At the r²SCAN level, Ti4Sc3HfP4 [I4mm] shows an electronic DOS in a window of about ±0.4 eV centered on the Fermi energy of 0.668 states/eV per atom, a maximum zone-centre phonon frequency ω_max of the modelled cell of 376.6 cm^-1 and a formation energy referenced to the P4/nmm phases of ScTiP and HfTiP of -1.169 meV atom⁻¹. According to PBEsol, substitutional Li on the Ti site (Li(Ti)) in β-AuTi3 [Pm-3n] (sublattice concentration 1/24) has an electronic DOS in a window of about ±0.4 eV centered on the Fermi energy of 1.109 states/eV per atom. At the HSEsol level, rock-salt indium monophosphide (remark: doubtful) shows an electronic DOS in a window of about ±0.4 eV centered on the Fermi energy of 0.336 states/eV per atom. According to HSE06, substitutional Au on the Rh site (Au(Rh)) in cubic Laves phase Rh2La (sublattice concentration 1/16) (remark: doubtful: the average over energy may be far from the value at the Fermi level itself, and can even change the other way) has an electronic DOS in a window of about ±0.4 eV centered on the Fermi energy of 0.429 states/eV per atom. According to HSE06+D3(BJ), substitutional Ge on the Nb site (Ge(Nb)) in 2H-niobium(IV) sulfide [P63/mmc] (sublattice concentration 1/8) (remark: doubtful: the cells may differ in a second way, such as a distortion that only some of them made, so their differences needn't come from the stated change) has an electronic DOS in a window of about ±0.4 eV centered on the Fermi energy of 0.402 states/eV per atom. At the PBEsol level, substitutional Cd on the Ag site (Cd(Ag)) (next to 2 Ag and 10 Au) in Ag3Au7 [C2/m] (6.67% Cd substitution) shows an electronic DOS in a window of about ±0.4 eV centered on the Fermi energy of 0.262 states/eV per atom. At the LDA level, Pt4SnSe10 [C2/m] (under 3 GPa) shows an electronic DOS in a window of about ±0.4 eV centered on the Fermi energy of 0.222 states/eV per atom. At the HSE06 level, AgCuCoSn [Pmmm] shows an electronic DOS in a window of about ±0.4 eV centered on the Fermi energy of 0.400 states/eV per atom.